Simulation summary

Fr2NaScCl6 in Fm-3m, No. 225 / r²SCAN+rVV10 / unit cell volume 1152 Å³ / number of atoms in the cell 40
AgSiF5 in C2/c / r²SCAN / unit cell volume 362.6 Å³ / number of atoms in the cell 28
GaAl4Sb3As2 in R3m, No. 160 / PBEsol / unit cell volume (hexagonal axes) 797.4 Å³ / number of formula units Z 3
BeGa2I4 in P21 / r²SCAN+rVV10 / unit cell volume 471.1 Å³ / number of formula units Z 2 / volume per atom 33.65 Å³
NaAg3Li4Se4 in P-43m / PET-OMat-S (machine-learned potential) / unit cell volume 252.0 Å³ / number of atoms in the cell 12 / volume per atom 21.00 Å³
UHTe in P4/nmm, No. 129 / PBE / unit cell volume (6 atoms) 118.3 Å³ / volume per atom 19.71 Å³
BaNi3P2 in C2/m, No. 12 / r²SCAN+rVV10 / unit cell volume 389.9 Å³ / number of formula units Z 4
LiTl2LaCl6 in Fm-3m, No. 225 / r²SCAN+rVV10 / unit cell volume (Z = 4) 1130 Å³